Task: estimate the r²SCAN result for rhombohedral LaNi2Ge [R-3m].
Answer: elastic constant C11 183 GPa, elastic constant C12 68.1 GPa, elastic constant C13 69.1 GPa, elastic constant C33 144 GPa, elastic constant C44 11.9 GPa and elastic constant C14 -11.3 GPa

Task: estimate the r2SCAN+rVV10 result for rhombohedral ordered BaSe0.75S0.25 [R-3m].
Answer: rms atomic displacement of barium per Cartesian direction at 298 K 0.100 angstrom, rms atomic displacement of selenium per Cartesian direction at 298 K 0.104 angstrom and rms atomic displacement of sulfur per Cartesian direction at 298 K 0.105 angstrom

Q: What does HSE give for monoclinic Na3Dy2SbTe6 [C2/m] (remark: 4f levels left out)?
A: The theoretical band-gap energy is 2.29 eV.

Q: What does r²SCAN give for monoclinic La7IrPt4 [Cm]?
A: The formation enthalpy is -1.03 eV per atom.

Q: What does HSE06+D3(BJ) give for LiH4PCO3 [P21/c] (+2.4% uniaxial strain along [010])?
A: The me* is 0.63 mₑ.

Q: What does r²SCAN give for rhombohedral Pt6Ga8Ge [R-3]?
A: The lightness in the CIE L*a*b* color space is 80, the CIE 1976 a* coordinate is -4, the CIELAB yellow-blue coordinate b* is 4 and the metric chroma C*ab is 6.

Task: estimate the HSE result for rhombohedral ordered ZnSe0.5S0.5 [R3m].
Answer: theoretical band-gap energy 2.67 eV

Q: What does r2SCAN+rVV10 give for the 121Sb Mössbauer spectrum of triclinic C18H15Cl3PSb [P-1]?
A: The Sb Mössbauer isomer shift with respect to InSb is -6.57 mm/s, the nuclear quadrupole coupling constant of antimony is 7.21 mm/s, the main component Vzz of the EFG tensor at Sb is -16.4 ×10²¹ V/m² and the (Vxx − Vyy)/Vzz at the Sb site is 0.52.

Task: estimate the HSE06+D3(BJ) result for rhombohedral InGaZnO4 [R3m].
Answer: theoretical minimum vertical band gap 2.963 eV
Measurements on InGaZnO4 (R-3m) find a band gap of 3.5 eV (single crystal).

Task: estimate the HSE result for La on Zr's site next to interstitial H in ZrSiO4 [I41/amd].
Answer: transition level (+2/0) above Ev 0.14 eV, transition level (+2/0) below Ec 6.32 eV, transition level (0/-2) above Ev 4.98 eV and transition level (0/-2) below Ec 1.47 eV

Task: estimate the r²SCAN result for rhombohedral Sr2PdPuO6 [R-3].
Answer: electron density-of-states effective mass 2.7 mₑ, effective density of states at the conduction band edge at 300 K 1.1e+20 cm⁻³, energy separation to the next conduction band of the same spin 0.00 eV, exchange splitting between the conduction band minima of the two spin channels 0.38 eV, mh* 0.69 mₑ and hole DOS mass mdh 0.97 mₑ

Q: What does r²SCAN give for cubic NbCr [Pm-3m]?
A: The closest Nb–Cr contact distance is 2.69 angstrom.